Computed values

According to r²SCAN+rVV10 shifted to the HSE06 gap, BaZnOTe [P6₃mc, #186] has a refractive index n (λ → ∞) of 2.34, a high-frequency dielectric constant of 5.47, a n(589 nm) of 2.49, an optical anisotropy Δn in the long-wavelength limit of 0.220, a birefringence Δn at 589 nm of 0.306 and an Abbe number (νd) of 11. According to r2SCAN, WPd₁₂Ga₃ [P4/mmm, #123] has an unscreened Drude plasma frequency ħω_p of 2.67 eV, a lowest unscreened intraband plasma energy over electric-field directions of 1.70 eV, a plasmonic figure of merit −ε′/ε″ at 633 nm of 0.17, an αs (opaque sample) of 37 %, a luminous transmittance of a 10 nm thick film of 15 % and a hyperbolic window width of 0.00 eV. According to r2SCAN, Pd₇Te [Fm3̄m, #225] has an incompressibility of 168 GPa. At the r2SCAN level, a neutral In vacancy in Ca4Au5In [P4/mmm] (40-atom cell) shows an average nearest-neighbor outward relaxation at the defect site of -0.018 Å and a maximum host-atom displacement Δr_max of 0.200 Å. At the r2SCAN level, Y₂PtGa [P4/mmm, #123] shows a DOS at the Fermi level (SOC included) of 0.46 per eV per atom. According to r2SCAN, SrAgF₆ [R3̄m, #166] has a formation energy of -2.21 eV atom⁻¹. According to r2SCAN, AgSc₆S₄ [Cmcm, #63] has an incompressibility of 95 GPa. At the r²SCAN+U level, MgMoF₅ [P2₁/c, #14] shows an electron DOS effective mass of 3.2 m₀, an effective density of states at the conduction band edge at room temperature of 1.4e+20 cm⁻³, a separation between the lowest conduction band and the next one of the same spin of 0.00 eV, an exchange splitting between the conduction band minima of the two spin channels of 0.47 eV, an effective mass of a hole (m*h) of 21 m₀ and a density of states effective mass of holes of 12 m₀.